Simulation summary

DFT-r2SCAN run on wurtsalt ZrZnN2, at 300 K finished: frequency below which heat is carried in 100 nm grains (50%) = 134 cm-1, frequency below which heat is carried in 100 nm grains (90%) = 287 cm-1
DFT-r2SCAN run on GaCuLaSrO5 in Cm, monoclinic, at 300 K finished: frequency below which heat is carried in 100 nm grains (50%) = 61 cm-1, frequency below which heat is carried in 100 nm grains (90%) = 340 cm-1
DFT-r2SCAN run on Mg2SiO4 in Cmc2_1, orthorhombic, at 600 K finished: frequency below which heat is carried in 100 nm grains (50%) = 156 cm-1, frequency below which heat is carried in 100 nm grains (90%) = 484 cm-1
r2SCAN+rVV10 run on RuOCl2 in Immm, at 600 K (remark: These force constants put the top of the spectrum at 860 cm⁻¹, where frozen waves give 912, so the fit is doubtful) finished: frequency below which heat is carried in 100 nm grains (50%) = 115 cm-1, frequency below which heat is carried in 100 nm grains (90%) = 369 cm-1
r2SCAN+rVV10 run on MgRbP in P4/nmm, tetragonal, at 600 K finished: frequency below which heat is carried in 100 nm grains (50%) = 57 cm-1, frequency below which heat is carried in 100 nm grains (90%) = 234 cm-1
r2SCAN+U run on cochromite (Cr2CoO4), at 300 K finished: frequency below which heat is carried in 100 nm grains (50%) = 134 cm-1, frequency below which heat is carried in 100 nm grains (90%) = 291 cm-1
DFT-r2SCAN run on CuMg2As2O8 in P-1, triclinic, at 300 K finished: frequency below which heat is carried in 100 nm grains (50%) = 93 cm-1, frequency below which heat is carried in 100 nm grains (90%) = 242 cm-1
r2SCAN+U run on MnMgSbO6 in P-31c, trigonal, at 300 K finished: frequency below which heat is carried in 100 nm grains (50%) = 94 cm-1, frequency below which heat is carried in 100 nm grains (90%) = 231 cm-1
DFT-r2SCAN run on SrGe2B2O8 in Pnma, orthorhombic, at 300 K finished: frequency below which heat is carried in 100 nm grains (50%) = 68 cm-1, frequency below which heat is carried in 100 nm grains (90%) = 245 cm-1
DFT-r2SCAN run on Ca2Nb2O7 in P21, at 600 K finished: frequency below which heat is carried in 100 nm grains (50%) = 68 cm-1, frequency below which heat is carried in 100 nm grains (90%) = 362 cm-1
r2SCAN+U run on CuCo2P2O8 in P-1, triclinic, at 600 K finished: frequency below which heat is carried in 100 nm grains (50%) = 79 cm-1, frequency below which heat is carried in 100 nm grains (90%) = 197 cm-1
DFT-r2SCAN run on MnYS3 in Pnma, orthorhombic, at 300 K finished: frequency below which heat is carried in 100 nm grains (50%) = 64 cm-1, frequency below which heat is carried in 100 nm grains (90%) = 227 cm-1
DFT-r2SCAN run on SnAg3P7 in P2_1/m, monoclinic, at 600 K finished: frequency below which heat is carried in 100 nm grains (50%) = 40 cm-1, frequency below which heat is carried in 100 nm grains (90%) = 124 cm-1
DFT-r2SCAN run on HfY2O5 in Cmcm, orthorhombic, at 300 K finished: frequency below which heat is carried in 100 nm grains (50%) = 86 cm-1, frequency below which heat is carried in 100 nm grains (90%) = 262 cm-1
DFT-r2SCAN run on V2Mg2SrO8 in I4_1cd, tetragonal, at 600 K finished: frequency below which heat is carried in 100 nm grains (50%) = 59 cm-1, frequency below which heat is carried in 100 nm grains (90%) = 350 cm-1
DFT-r2SCAN run on ordered Mg0.75Hg0.25O in Pmn2_1, orthorhombic, at 300 K finished: frequency below which heat is carried in 100 nm grains (50%) = 172 cm-1, frequency below which heat is carried in 100 nm grains (90%) = 283 cm-1
DFT-r2SCAN run on CaTeO3 in P2_1, monoclinic, at 300 K finished: frequency below which heat is carried in 100 nm grains (50%) = 31 cm-1, frequency below which heat is carried in 100 nm grains (90%) = 150 cm-1
DFT-r2SCAN run on Ba2Ta6O21Se2 in C2/m, monoclinic, at 300 K finished: frequency below which heat is carried in 100 nm grains (50%) = 60 cm-1, frequency below which heat is carried in 100 nm grains (90%) = 307 cm-1
r2SCAN+rVV10 run on Cs2SeBr4Cl2 in I4/mmm, at 300 K finished: frequency below which heat is carried in 100 nm grains (50%) = 36 cm-1, frequency below which heat is carried in 100 nm grains (90%) = 251 cm-1
DFT-r2SCAN run on ScLaS3 in Pnma, orthorhombic, at 300 K finished: frequency below which heat is carried in 100 nm grains (50%) = 59 cm-1, frequency below which heat is carried in 100 nm grains (90%) = 240 cm-1
DFT-r2SCAN run on UPbO4 in Pbcm, orthorhombic, at 300 K finished: frequency below which heat is carried in 100 nm grains (50%) = 105 cm-1, frequency below which heat is carried in 100 nm grains (90%) = 407 cm-1
DFT-r2SCAN run on Ta2BaO6 in Pbam, orthorhombic, at 600 K finished: frequency below which heat is carried in 100 nm grains (50%) = 109 cm-1, frequency below which heat is carried in 100 nm grains (90%) = 404 cm-1
r2SCAN+U run on PbFeO4B in Pnma, orthorhombic, at 600 K finished: frequency below which heat is carried in 100 nm grains (50%) = 46 cm-1, frequency below which heat is carried in 100 nm grains (90%) = 273 cm-1
DFT-r2SCAN run on Li2Ba2US5 in C2/m, at 300 K finished: frequency below which heat is carried in 100 nm grains (50%) = 51 cm-1, frequency below which heat is carried in 100 nm grains (90%) = 161 cm-1